Simulation summary

FeCuSb [R3m, rhombohedral] was studied in r2SCAN, where its cell volume V (hexagonal axes, Z = 6) equals 300.1 Å³. Within PET-MAD-S 1.6 (machine-learned potential), GaAl3P2As2 [Pmm2, orthorhombic] is found to have a unit cell volume (8 atoms) of 173.2 Å³ and a volume per atom of 21.65 Å³. Within r2SCAN, Mg15Cd [P-6m2, hexagonal] is found to have a unit-cell volume of 357.0 Å³ and a number of formula units Z of 1. Na2Nb2Se3S [P3m1, trigonal] was studied in HSE06, where its cell volume equals 155.8 Å³, its number of formula units Z equals 1 and its volume per atom equals 19.48 Å³. Within r2SCAN, EuAg2Zn2 [I4/mmm, tetragonal] is found to have a volume of the conventional unit cell of 206.1 Å³ and a number of formula units Z of 2. Within r2SCAN+U, Fe2ScOsO8 [Cmmm, orthorhombic] is found to have a unit cell volume (Z = 2) of 263.0 Å³. Within vdW-DF2, Dy2S3 [Pnma] is found to have a conventional cell volume of 463.6 Å³ and a number of formula units Z of 4. Pd14InAl [P4/mmm, tetragonal] was studied in r2SCAN, where its volume of the unit cell equals 241.1 Å³ and its number of formula units Z equals 1. Within r2SCAN, Ti2Os [P-3m1, trigonal] is found to have a volume of the unit cell (3 atoms) of 45.81 Å³. Within r2SCAN+D4, LiTiOF3 [P1, triclinic] is found to have a unit cell volume (Z = 2) of 129.1 Å³. Within r2SCAN+rVV10, Pb4MgSeS4 [C2/m, monoclinic] is found to have a unit cell volume (Z = 2) of 502.2 Å³. Within HSEsol, NbTiW4CN5 [Pm] is found to have a volume of the unit cell of 118.7 Å³ and a number of formula units Z of 1.